Simulation summary

r²SCAN run on CoWP₂ (P6₃/mmc, #194) finished: interband ε2 (3 eV) = 16, interband ε2 (5 eV) = 12
r²SCAN + spin-orbit coupling run on KSrCO₃F (P6̄m2, #187), electron transport finished: highest power factor over relaxation time (300 K) = 3.3 ×10¹⁰ W/(m K² s), highest power factor over relaxation time (600 K) = 9.2 ×10¹⁰ W/(m K² s), highest power factor over relaxation time (900 K) = 17 ×10¹⁰ W/(m K² s)
HSE06 run on SrHOBr (C2/m, #12), (010) slab, 8.5 Å thick film finished: surface energy = 0.37 J/m²
HSE06 run on C₁₇H₁₅ClO₅ (P1̄, #2) finished: computed band gap = 3.25 eV
r²SCAN with HSE06 band edges run on AgTmSe₂ (P2₁2₁2₁, #19), Se interstitial, under the most favorable growth conditions for the defect finished: formation energy with Fermi level at valence band top (charge +2) = 1.52 eV, formation energy with Fermi level at valence band top (charge +1) = 1.22 eV, formation energy with Fermi level at valence band top (charge 0) = 0.96 eV, formation energy with Fermi level at valence band top (charge -1) = 2.36 eV, formation energy with Fermi level at valence band top (charge -2) = 3.47 eV
r²SCAN run on Rb3AlO3 (P-1) finished: bulk modulus = 37 GPa
r²SCAN run on Bi₂RhCoZr₂ (Pm, #6) finished: distance to the next valence band = 0.00 eV
r²SCAN run on AlZr₆C₄ (Cmcm, #63) finished: states at the Fermi level = 0.39 per eV per atom
HSE12s run on Sr2SnPbSi (Pm) finished: lowest optical phonon at the zone centre (negative if imaginary) = 50.94 cm⁻¹
HSE03 run on FeSbO4 (I41md) finished: magnetic moment = 0.00 μB per atom
r²SCAN+U run on Na₄Cu(P₃O₉)₂·4H₂O (P1̄, #2) finished: magnetisation = 0.026 T
r²SCAN run on In2O3 (Pbca) finished: hole mass (along b) = 5.0 m_e, hole mass (along a) = 7.7 m_e, hole mass (along c) = 8.1 m_e
r²SCAN run on Fe₃MnSi₄ (R3, #146), (022̄1) slab finished: surface energy = 2.05 J/m²
r²SCAN+U run on MgV₃O₁₃P₃ (P2₁/m, #11) finished: nearest neighbours (P–O) = 1.51 Å, nearest neighbours (V–O) = 1.86 Å, nearest neighbours (Mg–O) = 2.12 Å
r²SCAN run on Y3HfRh4 (P4/mmm) finished: states at the Fermi level = 0.51 per eV per atom
r²SCAN run on AgCuIn2Te4 (I-4), at 4 GPa finished: volume = 29.9 Å³ per atom
r²SCAN + spin-orbit coupling run on Bi₂MgCaBa (Cmc2₁, #36), holes (remark: The undoped crystal's own electrons and holes change the coefficient by 10 μV/K or more up to 10¹⁸ per cm³ at 300 K, up to 10¹⁹ at 600 K and up to 10²⁰ at 900 K, and the second set's often at heavier doping and lower temperature too. Those values, of which some even have their sign reversed, hang on the gap, and on giving electrons and holes the same relaxation time. r2SCAN usually makes a gap too narrow. HSE06 gives these bands a gap of 0.11 eV) finished: Seebeck coefficient at 900 K (doping 1e+19 per cm³) = 43 μV/K, Seebeck coefficient at 900 K (doping 1e+20 per cm³) = 129 μV/K
r²SCAN run on NiMoP (P6̄2m, #189) finished: field gradient Vzz (Mo) = -6.62 ×10²¹ V/m², field gradient's asymmetry (Mo) = 0.71, quadrupole coupling size (Mo) = 3.52 MHz, highest NQR line (Mo) = 0.977 MHz, field gradient Vzz (Ni) = 0.63 ×10²¹ V/m², field gradient's asymmetry (Ni) = 0.72
r²SCAN+rVV10 run on C₇H₁₄N₂O₄ (P1̄, #2) finished: nearest neighbours (H–O) = 0.97 Å, nearest neighbours (C–H) = 1.08 Å, nearest neighbours (C–O) = 1.25 Å, nearest neighbours (C–N) = 1.33 Å
PBEsol run on Bi₂Ag₂CuFr₃ (C2/m, #12), C2/m configuration, 67% heteroatomic pairs finished: lattice constant a = 11.64 Å, lattice constant b = 6.691 Å, lattice constant c = 8.733 Å, density = 7.569 g/cm³, mean distance to the nearest neighbour = 3.137 Å
r²SCAN + spin-orbit coupling run on ZnCdSi₂As₄ (I4̄, #82), electron transport finished: Seebeck coefficient at 600 K (doping 1e+18 per cm³) = -410 μV/K, Seebeck coefficient at 600 K (doping 1e+19 per cm³) = -252 μV/K, Seebeck coefficient at 600 K (doping 1e+20 per cm³) = -160 μV/K, Seebeck coefficient at 600 K (doping 1e+21 per cm³) = -87 μV/K
PET-OMat-S (machine-learned potential) run on Al₆Cu₂NiPt (Cm, #8), (010) slab, 6.2 Å thick film finished: surface energy = 1.29 J/m²
MACE-MPA-0 (machine-learned potential) run on ScCa₂O₃Cl (P4/nmm, #129) finished: formation energy = -3.11 eV per atom
r²SCAN+rVV10 run on Tl₂SI₆ (Fm3̄m, #225) finished: energy above hull = 132 meV/atom, cohesive energy = 2.04 eV/atom, density = 6.07 g/cm³, formation energy with spin-orbit coupling = -0.170 eV/atom
r²SCAN run on TlLiF₄ (I4₁/a, #88) finished: elastic constant (C11) = 122 GPa, elastic constant (C12) = 62.9 GPa, elastic constant (C13) = 65.9 GPa, elastic constant (C33) = 154 GPa, elastic constant (C44) = 28.4 GPa, elastic constant (C66) = 13.9 GPa
r²SCAN run on YRhCu4 (Cmmm) finished: width of hyperbolic range = 0.00 eV, mean interband ε2 from 800 to 2500 nm = 43
r²SCAN run on EuKSiS₄ (P2₁, #4) finished: mean on site force constant (K) = 20 N/m, mean on site force constant (Eu) = 104 N/m, mean on site force constant (Si) = 295 N/m, mean on site force constant (S) = 127 N/m
r²SCAN+rVV10 run on C12H32CuF2N4O4 (P-1) finished: field gradient Vzz (Cu) = 0.96 ×10²¹ V/m², field gradient's asymmetry (Cu) = 0.11, quadrupole coupling size (Cu) = 5.12 MHz, highest NQR line (Cu) = 2.56 MHz, field gradient Vzz (F) = -2.13 ×10²¹ V/m², field gradient's asymmetry (F) = 0.62
r²SCAN + spin-orbit coupling run on Al₂Se₃ (Cc, #9), holes finished: Seebeck coefficient at 600 K (doping 1e+18 per cm³) = 701 μV/K, Seebeck coefficient at 600 K (doping 1e+19 per cm³) = 503 μV/K, Seebeck coefficient at 600 K (doping 1e+20 per cm³) = 306 μV/K, Seebeck coefficient at 600 K (doping 1e+21 per cm³) = 121 μV/K
r²SCAN run on amorphous Y39Si33Al28 oxide (remark: a learned potential made the glass) finished: static dielectric constant = 10.839
r²SCAN+rVV10 run on W₂SeS₃ (P6̄m2, #187), T = 300 K finished: cubic forces at classical thermal displacements percent of harmonic = 12, four phonon percent of heat carrying phonons scattering = 4, tunnelling percent of conductivity = 0.00
r²SCAN run on Rh₇Y₃P₂ (Cmmm, #65) finished: field gradient Vzz (P) = -1.85 ×10²¹ V/m², field gradient's asymmetry (P) = 0.04